Task: estimate the PET-OMAD-S (machine-learned potential) result for GeGaSbSe4 (space group I-4m2).
Answer: cell volume V 332.4 Å³, number of formula units Z 2 and volume per atom 23.74 Å³

Task: estimate the HSE03 result for tetragonal Sc3Pd2Ni (space group #123).
Answer: cell volume V (Z = 1) 103.5 Å³ and volume per atom 17.24 Å³

Q: What does r2SCAN meta-GGA give for cubic Na7O2(PO4) (space group #198)?
A: The cell volume V is 740.9 Å³ and the number of formula units Z is 4.

Task: estimate the r2SCAN meta-GGA result for rhombohedral TiAl12 (space group #148).
Answer: cell volume V (hexagonal axes, Z = 3) 622.4 Å³ and volume per atom 15.96 Å³

Q: What does PET-OMat-S (machine-learned potential) give for hexagonal BaScSiH (space group #187)?
A: The cell volume V is 90.92 Å³, the number of atoms in the cell is 4 and the volume per atom is 22.73 Å³.

Q: What does PBEsol+D3(BJ) give for rhombohedral InSbSe2Te (space group #160)?
A: The cell volume V (hexagonal axes) is 385.6 Å³ and the number of atoms in the cell is 15.

Task: estimate the DFT (PBE) result for orthorhombic Ge3SiO8 (space group #65).
Answer: cell volume V (24 atoms) 224.2 Å³

Task: estimate the HSE06 hybrid DFT result for monoclinic K2YCoO4 (space group #6).
Answer: cell volume V 120.0 Å³ and number of formula units Z 1

Q: What does r2SCAN meta-GGA give for orthorhombic AlZrF7 (space group #67)?
A: The cell volume V is 410.0 Å³ and the number of formula units Z is 4.

Task: estimate the DFT-LDA result for kuramite Cu3SnS4.
Answer: cell volume V (16 atoms) 290.7 Å³ and volume per atom 18.17 Å³

Task: estimate the DFT-LDA result for HgZnSn2Bi4 (space group I-4).
Answer: cell volume V (16 atoms) 552.4 Å³

Q: What does r2SCAN+SOC give for tetragonal Ti2Pt2In (space group #127)?
A: The cell volume V (10 atoms) is 170.8 Å³.

Task: estimate the PET-MAD-S 1.6 (machine-learned potential) result for rhombohedral LiAgF3 (space group #161).
Answer: cell volume V (hexagonal axes) 364.5 Å³, number of atoms in the cell 30 and volume per atom 12.15 Å³

Q: What does PET-OMat-S (machine-learned potential) give for trigonal GaAl2P3 (space group #164)?
A: The cell volume V is 199.1 Å³ and the number of atoms in the cell is 12.

Task: estimate the DFT (PBE) result for K2NaAlF6 (space group Fm-3m).
Answer: cell volume V (40 atoms) 568.7 Å³ and volume per atom 14.22 Å³

Task: estimate the PET-MAD-S 1.6 (machine-learned potential) result for TiAu4 (space group Pnma).
Answer: cell volume V 342.4 Å³ and number of atoms in the cell 20